Simulation summary

At the PBEsol level, BaFe$_2$Te$_3$ (space group Cmcm, #63) (remark: doubtful) shows a unit cell volume (24 atoms) of 676.6 Å³.

At the MS-B86bl level, ScSF (space group P4/nmm, #129) shows a unit cell volume (6 atoms) of 84.81 Å³.

At the PET-OMat-S+D3(BJ) (machine-learned potential) level, high quartz (SiO$_2$) shows a unit-cell volume of 124.6 Å³, a number of formula units Z of 3 and a volume per atom of 13.84 Å³.

According to BEEF-vdW, hexagonal LaBr3 (space group P63/m) has a volume of the unit cell of 261.8 Å³, a number of formula units Z of 2 and a volume per atom of 32.73 Å³.

According to r2SCAN, rock-salt AlP (space group Fm$\bar{3}$m, #225) has a unit-cell volume (Z = 4) of 128.6 Å³.

At the r2SCAN+rVV10 level, HgWI6 (space group P-1) shows a volume of the unit cell (48 atoms) of 1960 Å³.

At the r2SCAN level, Hf$_{14}$Zr$_2$C$_9$ (space group R$\bar{3}$m, #166) shows a volume of the unit cell (hexagonal axes, Z = 3) of 1194 Å³ and a volume per atom of 15.92 Å³.

At the PBEsol level, Co$_5$Cu$_4$ (space group I4/mmm, #139) shows a unit cell volume of 194.7 Å³, a number of formula units Z of 2 and a volume per atom of 10.82 Å³.